Calculated properties

* orthorhombic Ag1 Au1 S1 (No. 63): HSE06+D3 total magnetic moment 0.00 μB/formula unit
* rhombohedral Al1 Cr1 Li2 O4 (No. 166): DFT-HSE06 M_tot 0.00 μB per formula unit
* orthorhombic Al3 Mo2 Sr3 (No. 25): DFT-r2SCAN (remark: the magnetic order is undecided) total magnetic moment 0.11 μB/formula unit
* tetragonal dinickel boride (No. 140): DFT-r2SCAN net magnetic moment 0.00 μB per formula unit
* monoclinic Lu2 Ni1 O12 Si4 (No. 12): PBE+U (remark: another spin order may be lower) total spin moment 1.99 μB per formula unit
* orthorhombic Co2 N3 Sc1 Sr2 (No. 36): DFT-r2SCAN M_tot 0.00 μB per formula unit
* Ir3Ge7-type trimolybdenum heptaantimonide: revPBE+D3 magnetic moment 0.00 μB per formula unit
* BaAcGe3 (I-42d): DFT-r2SCAN total spin moment 0.00 μB/formula unit
* tetragonal Au1 Co2 Mn1 N1 (No. 123): DFT-r2SCAN total magnetic moment per formula unit 6.88 Bohr magnetons
* BaHgAs (P-6m2): DFT (LDA) total magnetic moment per formula unit 0.00 μB
* tetragonal As4 Be2 Si1 Sn1 (No. 82): DFT-r2SCAN M_tot 0.00 μB per formula unit
* hexagonal Bi2 Fe1 La6 (No. 189): r2SCAN+rVV10 magnetic moment 0.00 μB/formula unit